First-principles data

When Ti₃C₂Si (space group No. 194) is calculated with PET-OMat-S (machine-learned potential), the unit cell volume (12 atoms) is 145.4 Å³ and the volume per atom is 12.11 Å³.
We ran PBEsol on ordered Al₀.₅Ga₀.₅Pt (space group No. 139) and found that its conventional cell volume (8 atoms) is 116.0 Å³ and its volume per atom is 14.50 Å³.
When Rh3Ir5 (space group I-4m2) is calculated with BEEF-vdW, the conventional cell volume (16 atoms) is 231.6 Å³ and the volume per atom is 14.48 Å³.
When Cd₃S₂Se (space group No. 119) is calculated with PBE, the unit cell volume is 326.5 Å³, the number of formula units Z is 2 and the volume per atom is 27.21 Å³.
We ran PBEsol on Zn₃Al₅ (space group No. 166) and found that its unit-cell volume (hexagonal axes) is 372.6 Å³, its number of atoms in the cell is 24 and its volume per atom is 15.52 Å³.
We ran HSE06 on FeSi₂ (space group No. 64) and found that its volume of the conventional unit cell (48 atoms) is 578.4 Å³.
We ran r2SCAN on CrCo₅Cu₂ (space group No. 139) (remark: doubtful) and found that its cell volume V is 179.6 Å³ and its number of atoms in the cell is 16.
When Pb4SnTe5 (space group I4/mmm) is calculated with MACE-MPA-0 (machine-learned potential), the unit-cell volume is 697.8 Å³, the number of formula units Z is 2 and the volume per atom is 34.89 Å³.
When β-MoSi₂ is calculated with r2SCAN, the unit cell volume is 119.7 Å³ and the number of atoms in the cell is 9.
We ran WC on AuAg (space group No. 187) and found that its unit-cell volume is 34.31 Å³ and its number of atoms in the cell is 2.
We ran r2SCAN+rVV10 on Nb2OTe2 (space group P21/m) and found that its cell volume (50 atoms) is 1084 Å³ and its volume per atom is 21.68 Å³.
We ran r2SCAN on Ga2GeTe (space group I-42d) and found that its cell volume V is 424.3 Å³, its number of formula units Z is 4 and its volume per atom is 26.52 Å³.
We ran HSE06 on Ga₄GeAs₂Se (space group No. 121) and found that its cell volume is 375.6 Å³ and its number of atoms in the cell is 16.
We ran PBEsol on rhombohedral AgSbTe₂ and found that its cell volume V (hexagonal axes, Z = 3) is 323.5 Å³.
When Ti₁₂SnPb₃ (space group No. 44) is calculated with PET-MAD-S 1.6 (machine-learned potential), the volume of the unit cell is 592.5 Å³ and the number of atoms in the cell is 32.
We ran r2SCAN on LiLa2IrO6 (space group P21/c) and found that its volume of the unit cell is 246.2 Å³ and its number of formula units Z is 2.